crystal	space group	functional	opposite-spin valence band edge below the VBM [eV]	energy separation between the spin-up and spin-down conduction band minima [eV]
Ca2SnMoO6	P2_1/c	r2SCAN	2.93	0.72
C9H11MnN9O2	C2/c	r2SCAN+rVV10	1.24	0.09
C6H12N2NiO6	P2_1	r2SCAN+U+rVV10	0.58	1.37
Tl2PbUSe4	P2/m	r2SCAN+rVV10	0.17	0.61
SrNiUSe3	Cmcm	r2SCAN	0.31	0.48
Ba2CaCuMo2F14	C2/c	r2SCAN+U	1.36	3.53
Ba2UF8	I4/mmm	r2SCAN+U	3.25	1.09
MgCr2F12	P-1	r2SCAN+U+rVV10	1.43	0.89
Hg3NpSe2Cl6	C2/m	r2SCAN+U	0.31	0.00
Cs5Cr2S6	P1	r2SCAN+rVV10	0.03	0.28
BaHgNpBr6	P312	r2SCAN+rVV10	0.09	0.68
BaMgNiF7	P21/c	r2SCAN+U	0.35	1.48
CuVP2S6	P1	r2SCAN+rVV10	0.46	0.99
La2ZnRuO6	R-3	r2SCAN	0.44	1.54
RbZnPuF6	Imma	r2SCAN+U	2.30	0.91
EuReH9	Cmcm	r2SCAN	3.27	0.35